Simulation summary

With PET-MAD-S 1.6 (machine-learned potential), we obtain for In4Al3P4Bi3 in R3m a shear modulus (Hill average) of 25.30 GPa, a Young's modulus (Hill average) of 65.64 GPa, an elastic constant C11 of 90.49 GPa, an elastic constant C12 of 35.97 GPa, an elastic constant C13 of 31.60 GPa and an elastic constant C33 of 106.4 GPa.

Calculations on Cu3Pt2Ag4 in Fmm2 with EAM (force field) yield a shear modulus (Hill average) of 44.55 GPa, a Young's modulus (Hill average) of 120.2 GPa, a highest zone-centre vibration of the computed cell of 192.8 cm⁻¹, an energy of mixing from Pt5Ag4 and Cu5Ag4 in the I4/mmm structure of -11.45 meV/atom, a Poisson's ratio (Hill average) of 0.349 and a longitudinal speed of sound in a polycrystal of 3.892 km/s.

With MACE-MPA-0 (machine-learned potential), we obtain for Sn6Se5S in P-62m a shear modulus (Hill average) of 18.92 GPa, a Young's modulus (Hill average) of 49.76 GPa, an elastic constant C11 of 57.27 GPa, an elastic constant C12 of 31.72 GPa, an elastic constant C13 of 37.45 GPa and an elastic constant C33 of 85.87 GPa.

Calculations on Pt7Ga in Fm-3m with PET-OMat-S (machine-learned potential) yield a shear modulus (Hill average) of 40.90 GPa, a Young's modulus (Hill average) of 115.7 GPa, an elastic constant C11 of 256.3 GPa, an elastic constant C12 of 210.0 GPa, an elastic constant C44 of 59.89 GPa and a Poisson's ratio (Hill average) of 0.414.

With MACE-MPA-0 (machine-learned potential), we obtain for AgCuIn2SeS3 in P1 a shear modulus (Hill average) of 16.55 GPa, a Young's modulus (Hill average) of 45.00 GPa, a highest zone-centre vibration of the computed cell of 290.1 cm⁻¹, an energy of mixing from AgCuIn2Se4 and AgCuIn2S4 in the I-4 structure of 1.594 meV/atom, a Poisson's ratio (Hill average) of 0.359 and a longitudinal speed of sound in a polycrystal of 3.923 km/s.

With PET-MAD-S 1.6+D3(BJ) (machine-learned potential), we obtain for KCdInCl6 in P312 (cell parameters taken from RbCdInCl6) a shear modulus (Hill average) of 6.79 GPa, a Young's modulus (Hill average) of 17.46 GPa, an elastic constant C11 of 33.75 GPa, an elastic constant C12 of 15.95 GPa, an elastic constant C13 of 7.80 GPa and an elastic constant C33 of 12.19 GPa.

Calculations on SrWF6 in Fm-3m with PET-OMat-S (machine-learned potential) yield a shear modulus (Hill average) of 17.42 GPa, a Young's modulus (Hill average) of 46.66 GPa, an elastic constant C11 of 126.3 GPa, an elastic constant C12 of 9.47 GPa, an elastic constant C44 of 5.28 GPa and a Poisson's ratio (Hill average) of 0.339.

Calculations on FrRuF6 in R-3 with HISS yield a shear modulus (Hill average) of 4.91 GPa, a Young's modulus (Hill average) of 11.70 GPa, an elastic constant C11 of 13.78 GPa, an elastic constant C12 of 0.80 GPa, an elastic constant C13 of 2.28 GPa and an elastic constant C33 of 20.17 GPa.

Calculations on In5NP2As2 in R3m with MACE-MPA-0 (machine-learned potential) yield a shear modulus (Hill average) of 24.30 GPa, a Young's modulus (Hill average) of 64.89 GPa, an elastic constant C11 of 102.1 GPa, an elastic constant C12 of 50.09 GPa, an elastic constant C13 of 41.61 GPa and an elastic constant C33 of 120.5 GPa.

Calculations on ordered Mg0.25Zn0.75S0.25Te0.75 in Pm with PET-MAD-S 1.6+D3(BJ) (machine-learned potential) yield a shear modulus (Hill average) of 22.05 GPa, a Young's modulus (Hill average) of 57.59 GPa, a Poisson's ratio (Hill average) of 0.306, a longitudinal speed of sound in a polycrystal of 3.995 km/s, a transverse speed of sound in a polycrystal of 2.113 km/s and an elastic Debye temperature of 235.3 K.

Calculations on CePd2Al3In5 in Cm with PET-OMat-S (machine-learned potential) yield a shear modulus (Hill average) of 26.37 GPa, a Young's modulus (Hill average) of 70.10 GPa, a highest zone-centre vibration of the computed cell of 281.6 cm⁻¹, an energy of mixing from CePd2Al8 and CePd2In8 in the C2/m structure of 47.41 meV/atom, a Poisson's ratio (Hill average) of 0.329 and a longitudinal speed of sound in a polycrystal of 3.841 km/s.

With PBEsol, we obtain for LiZnSbO4 in I-4 a shear modulus (Hill average) of 13.87 GPa, a Young's modulus (Hill average) of 37.73 GPa, an elastic constant C11 of 43.62 GPa, an elastic constant C12 of 39.74 GPa and an elastic constant C13 of 53.73 GPa.

With EAM (force field), we obtain for Ti3Mo in Imma (remark: doubtful: it relaxed to a cell whose proportions differ from the given one's by over 8%) a shear modulus (Hill average) of 52.26 GPa, a Young's modulus (Hill average) of 139.0 GPa, an energy relative to the Immm structure of 2.60 meV/atom, a Poisson's ratio (Hill average) of 0.330, a longitudinal speed of sound in a polycrystal of 5.946 km/s and a transverse speed of sound in a polycrystal of 2.996 km/s.

Calculations on ordered Ba0.25Sr0.5Ca0.25Te in P2/m with MACE-MPA-0 (machine-learned potential) yield a shear modulus (Hill average) of 21.65 GPa, a Young's modulus (Hill average) of 53.74 GPa, a Poisson's ratio (Hill average) of 0.241, a longitudinal speed of sound in a polycrystal of 3.684 km/s, a transverse speed of sound in a polycrystal of 2.152 km/s and an elastic Debye temperature of 210.8 K.

Calculations on CsZn2I5 in C2 with PET-OMat-S (machine-learned potential) yield a shear modulus (Hill average) of 2.95 GPa, a Young's modulus (Hill average) of 7.47 GPa, a Poisson's ratio (Hill average) of 0.266, a longitudinal speed of sound in a polycrystal of 1.514 km/s, a transverse speed of sound in a polycrystal of 0.856 km/s and an elastic Debye temperature of 78.92 K.

With PBEsol, we obtain for ordered Mg0.25Hg0.5Zn0.25Te in R3m a shear modulus (Hill average) of 14.43 GPa, a Young's modulus (Hill average) of 38.79 GPa, an elastic constant C11 of 64.82 GPa, an elastic constant C12 of 31.60 GPa, an elastic constant C13 of 27.78 GPa and an elastic constant C33 of 69.70 GPa.

Calculations on Be6CdHgS8 in F-43m with PET-MAD-S 1.6 (machine-learned potential) yield a shear modulus (Hill average) of 39.23 GPa, a Young's modulus (Hill average) of 102.0 GPa, a highest zone-centre vibration of the computed cell of 569.9 cm⁻¹, an energy of mixing from Be3HgS4 and Be3CdS4 in the P-43m structure of -0.180 meV/atom, a Poisson's ratio (Hill average) of 0.300 and a longitudinal speed of sound in a polycrystal of 6.005 km/s.

With PBEsol, we obtain for Ca2AuP in Fm-3m a shear modulus (Hill average) of 35.47 GPa, a Young's modulus (Hill average) of 89.11 GPa, an elastic constant C11 of 131.2 GPa, an elastic constant C12 of 25.73 GPa and an elastic constant C44 of 27.07 GPa.

Calculations on BaPtZnIn in R3m with PET-OMAD-S (machine-learned potential) yield a shear modulus (Hill average) of 14.44 GPa, a Young's modulus (Hill average) of 39.61 GPa, an elastic constant C11 of 90.43 GPa, an elastic constant C12 of 59.04 GPa, an elastic constant C13 of 30.44 GPa and an elastic constant C33 of 62.33 GPa.

Calculations on La2Cu2O5 in C2/m with MACE-MPA-0 (machine-learned potential) yield a shear modulus (Hill average) of 49.13 GPa, a Young's modulus (Hill average) of 128.9 GPa, a Poisson's ratio (Hill average) of 0.312, a longitudinal speed of sound in a polycrystal of 5.367 km/s, a transverse speed of sound in a polycrystal of 2.805 km/s and an elastic Debye temperature of 384.7 K.

With PET-OMat-S (machine-learned potential), we obtain for L12-ordered Cu3Ag a shear modulus (Hill average) of 38.22 GPa, a Young's modulus (Hill average) of 104.0 GPa, an elastic constant C11 of 150.5 GPa, an elastic constant C12 of 110.0 GPa, an elastic constant C44 of 58.35 GPa and a Poisson's ratio (Hill average) of 0.360.

Calculations on FrK3F4 in Cmmm with PBEsol yield a shear modulus (Hill average) of 14.70 GPa, a Young's modulus (Hill average) of 37.79 GPa, a Poisson's ratio (Hill average) of 0.286, a longitudinal speed of sound in a polycrystal of 3.471 km/s and a transverse speed of sound in a polycrystal of 1.901 km/s.

With PET-MAD-S 1.6 (machine-learned potential), we obtain for CsCaLaCl6 in P312 a shear modulus (Hill average) of 5.04 GPa, a Young's modulus (Hill average) of 13.19 GPa, an elastic constant C11 of 25.40 GPa, an elastic constant C12 of 15.06 GPa, an elastic constant C13 of 7.40 GPa and an elastic constant C33 of 10.16 GPa.

Calculations on CsAgAu2Se2 in C2/c with SevenNet-l3i5 (machine-learned potential) yield a shear modulus (Hill average) of 3.00 GPa, a Young's modulus (Hill average) of 7.91 GPa, a highest zone-centre vibration of the computed cell of 233.2 cm⁻¹, an energy relative to the C2/m order with 67% unlike pairs of 2.014 meV/atom, a Poisson's ratio (Hill average) of 0.320 and a longitudinal speed of sound in a polycrystal of 1.351 km/s.

With PET-MAD-S 1.6 (machine-learned potential), we obtain for Zr6CuIn in Pm-3 a shear modulus (Hill average) of 46.51 GPa, a Young's modulus (Hill average) of 120.7 GPa, an elastic constant C11 of 175.3 GPa, an elastic constant C12 of 61.08 GPa, an elastic constant C44 of 40.52 GPa and a Poisson's ratio (Hill average) of 0.297.

Calculations on Sn3NO4F3 in R3 with PBEsol yield a shear modulus (Hill average) of 4.29 GPa, a Young's modulus (Hill average) of 11.58 GPa, an elastic constant C11 of 21.59 GPa, an elastic constant C12 of 12.01 GPa and an elastic constant C13 of 3.33 GPa.

With MACE-MPA-0 (machine-learned potential), we obtain for TaW6Al in P4/mmm a shear modulus (Hill average) of 98.10 GPa, a Young's modulus (Hill average) of 264.7 GPa, an elastic constant C11 of 433.3 GPa, an elastic constant C12 of 227.6 GPa, an elastic constant C13 of 224.0 GPa and an elastic constant C33 of 412.4 GPa.

Calculations on Ti5Mo4Ir in P4/mmm with PET-OMAD-S (machine-learned potential) yield a shear modulus (Hill average) of 31.81 GPa, a Young's modulus (Hill average) of 89.96 GPa, an elastic constant C11 of 230.9 GPa, an elastic constant C12 of 156.2 GPa, an elastic constant C13 of 136.8 GPa and an elastic constant C33 of 247.9 GPa.

With MACE-MPA-0 (machine-learned potential), we obtain for MgAl2SeSTe2 in P1 a shear modulus (Hill average) of 17.28 GPa, a Young's modulus (Hill average) of 44.42 GPa, a Poisson's ratio (Hill average) of 0.285, a longitudinal speed of sound in a polycrystal of 3.976 km/s, a transverse speed of sound in a polycrystal of 2.180 km/s and an elastic Debye temperature of 235.5 K.

With MACE-MPA-0 (machine-learned potential), we obtain for Rh2PtInB in P4/mmm a shear modulus (Hill average) of 52.65 GPa, a Young's modulus (Hill average) of 144.8 GPa, an elastic constant C11 of 322.8 GPa, an elastic constant C12 of 143.9 GPa, an elastic constant C13 of 117.8 GPa and an elastic constant C33 of 334.4 GPa.

With MACE-MPA-0 (machine-learned potential), we obtain for Ni2CuAl in Pmmm a shear modulus (Hill average) of 55.36 GPa, a Young's modulus (Hill average) of 148.9 GPa, a Poisson's ratio (Hill average) of 0.345, a longitudinal speed of sound in a polycrystal of 5.626 km/s, a transverse speed of sound in a polycrystal of 2.739 km/s and an elastic Debye temperature of 403.6 K.

Calculations on CuTaVO6 in P1 with PET-OMat-S (machine-learned potential) (remark: not the ground state) yield a shear modulus (Hill average) of 48.15 GPa, a Young's modulus (Hill average) of 125.3 GPa, a highest zone-centre vibration of the computed cell of 852.7 cm⁻¹, a Poisson's ratio (Hill average) of 0.301, a longitudinal speed of sound in a polycrystal of 5.317 km/s and a transverse speed of sound in a polycrystal of 2.835 km/s.